With r²SCAN, we obtain for the niobium telluride Nb$_{5}$Te in #65 an E$_{f}$ of -0.1 eV/atom.

With r²SCAN, we obtain for CaAg2O4 in I41/a (at 600 K) a κ$_{L}$ ∥ a (within one 100 nm grain) of 3.8 W/mK, an intragranular κ$_{lat}$ along the b axis (grain size 100 nm) of 3.8 W/mK and a c-axis lattice thermal conductivity of a single 100 nm grain of 4.6 W/mK.

Calculations on an oxygen monovacancy ($\mathrm{V_{O}}$) in La$_{0.1818}$Hf$_{0.1818}$O$_{0.6364}$ glass (averaged over sites) with HSE (remark: this method missed its lab check; a learned potential made the glass) yield a vertical trap level above the valence band edge for q = 0 → +1 of 3.18 eV, a vertical trap depth below the conduction band edge for q = 0 → +1 of 2.15 eV, a vertical trap level above the valence band edge for q = -1 → 0 of 3.72 eV, a vertical trap depth below the conduction band edge for q = -1 → 0 of 1.60 eV, a vertical trap level above the valence band edge for q = -2 → -1 of 4.23 eV and a vertical trap depth below the conduction band edge for q = -2 → -1 of 1.13 eV.

With MACE-MPA-0 (machine-learned potential), we obtain for S3 Se3 Y2 Zr2 in #6 an E$_{f}$ of -1.6 eV/atom.

Calculations on a neutral oxygen monovacancy ($\mathrm{V_{O}}$) in mullite-type Bi$_{2}$Fe$_{4}$O$_{9}$ (oxygen-rich environment, lattice site 2d at (x, y, z) = (0, 0.5, 0.5)) with r²SCAN+U yield a total moment difference (final − initial) of 0.0 Bohr magnetons.

Calculations on the lanthanum copper titanium oxide La$_{2}$CuTi$_{3}$O$_{10}$ in #119 with r²SCAN yield a B/G ratio of 1.93, a longitudinal speed of sound of 6.67 km s⁻¹, a transverse acoustic velocity of 3.69 km s⁻¹, an average sound velocity of 4.11 km s⁻¹, a T$_{Debye}$ of 535 K and a theoretical minimum κ$_{L}$ of 1.5 W/mK.

Calculations on the (110) surface plane of Ti-Nb-Mo compound TiNb$_{2}$Mo$_{3}$ in #123 (thickness t = 4.5 Å) with r²SCAN yield a surface formation energy of 2.6 J m-2.

With HSE, we obtain for Al2AsP in P-4m2 a calculated smallest direct band-gap energy E$_{g}$,dir of 2.12 eV.

With r²SCAN, we obtain for the magnesium platinum germanide Mg$_{2}$PtGe in #194 a real dielectric function ε$_{1}$(633 nm) of 4.5 and an imaginary part of the dielectric function at 633 nm of 21.

With revTPSS, we obtain for Ta3W in Immm a net magnetic moment μ of 0.0 μ_B/atom.

Calculations on the Y-Pd-Ga compound Y$_{6}$Pd$_{13}$Ga$_{4}$ in #229 with r²SCAN yield a reflectance at a wavelength of 450 nm of 50 %, a reflectance at a wavelength of 550 nm of 48 %, a reflectance at a wavelength of 633 nm of 52 % and a reflectance at a wavelength of 650 nm of 54 %.

Calculations on Ag2 Ba2 In1 S2 Se4 Y1 in #12 (ε = +1.5% along [100], all other strain components zero) with MACE-MPA-0 (machine-learned potential) yield a total energy per atom referenced to zero strain of 1.072 meV atom⁻¹ and a σ (uniaxial, tension positive) of 0.862 GPa.

Calculations on the Pm-Cu compound PmCu$_{3}$ in #194 with r²SCAN yield a calculated density of 7.96 g/cc, an E$_{hull}$ (compound itself excluded from the hull) of 79 meV atom⁻¹ and a density of states at the Fermi level of 0.58 per eV per atom.

With r²SCAN+U, we obtain for the strontium cobalt ruthenium oxide Sr$_{3}$Co$_{2}$RuO$_{9}$ in #1 an elastic modulus c$_{44}$ of 42.2 GPa, an elastic modulus c$_{55}$ of 61.3 GPa, an elastic modulus c$_{66}$ of 66.7 GPa, an elastic modulus c$_{14}$ of 16.1 GPa, an elastic modulus c$_{15}$ of -6.7 GPa and an elastic modulus c$_{16}$ of 4.5 GPa.

With HSE, we obtain for Sr2ZnGeN in P-1 a density of states within about 0.4 eV of the Fermi energy of 0.413 states/eV per atom.

Calculations on the lanthanum molybdenum oxide La$_{7}$Mo$_{7}$O$_{30}$ in #148 with r²SCAN+U yield a sum of the 0 K compliance matrix elements S$_{11}$ and S$_{12}$ of 4.56 1/TPa, an elastic compliance S$_{13}$ at 0 K of -1.15 1/TPa and an elastic compliance S$_{33}$ at 0 K of 4.45 1/TPa.